Simulation summary

K<sub>3</sub>CeP<sub>2</sub>S<sub>8</sub> (P2<sub>1</sub>/c, monoclinic), (010) surface plane, K-terminated, with K and S beneath
functional: r2SCAN+rVV10
tensile surface stress averaged over directions: 0.2 N/m

Ti2VO4 (Fdd2), (010) surface, ending in 2 O over Ti2V
functional: r2SCAN+U
tensile surface stress averaged over directions: 0.9 N/m

MoPt2-type WPt<sub>2</sub>, (011) surface plane, Pt-terminated, with W beneath
functional: r²SCAN
tensile surface stress averaged over directions: 4.3 N/m

ErNiSi<sub>3</sub> (Cmmm, orthorhombic), (131) surface plane, NiSi<sub>3</sub>-terminated, with 2 Er beneath
functional: r²SCAN
tensile surface stress averaged over directions: -0.4 N/m

LiZnN (F-43m), (110) surface, ending in LiZnN over LiZnN
functional: r²SCAN
tensile surface stress averaged over directions: 1.2 N/m

L21 LaCu<sub>2</sub>In, (110) surface plane, LaCu<sub>2</sub>In-terminated, with LaCu<sub>2</sub>In beneath
functional: r²SCAN
tensile surface stress averaged over directions: 2.0 N/m

Ba<sub>3</sub>Rh(CN)<sub>3</sub> (P6<sub>3</sub>/m, hexagonal), (0001) surface plane, Ba3Rh(CN)3-terminated, with Ba3Rh(CN)3 beneath
functional: r²SCAN
tensile surface stress averaged over directions: 0.6 N/m

SmRu<sub>2</sub>B<sub>2</sub> (Fddd, orthorhombic), (010) surface plane, B-terminated, with SmRu<sub>2</sub> beneath
functional: r²SCAN
tensile surface stress averaged over directions: 2.9 N/m

TiPtSi (Pnma, orthorhombic), (001) surface plane, Ti-terminated, with Si beneath
functional: r²SCAN
tensile surface stress averaged over directions: 3.3 N/m

CsCl-type NiAl, (100) surface plane, terminated by half a plane of Al, with Ni beneath
functional: r²SCAN
tensile surface stress averaged over directions: 3.0 N/m

Ni<sub>8</sub>Pd (I4/mmm, tetragonal), (100) surface plane, terminated by 3 Ni, with Ni<sub>2</sub>Pd beneath
functional: r²SCAN
tensile surface stress averaged over directions: 0.5 N/m

Nd<sub>3</sub>Pt<sub>7</sub>Sb<sub>4</sub> (C2/m, monoclinic), (010) surface plane, Nd<sub>3</sub>Pt<sub>7</sub>Sb<sub>4</sub>-terminated, with Nd<sub>3</sub>Pt<sub>7</sub>Sb<sub>4</sub> beneath
functional: r²SCAN
tensile surface stress averaged over directions: 1.1 N/m